First-principles data

compound, space group, system, functional, computed bandgap energy [eV]
rhombohedral Mg4STe3, R3m, -, PBEsol, 1.74
orthorhombic Hf3Sr4O10, Cmce, -, r²SCANh, 5.31
triclinic C20H18N4O15P2V4, P-1, -, HSE06, 2.77
rhombohedral AgSbF6, R-3, P = 6 GPa, HSE06, 3.89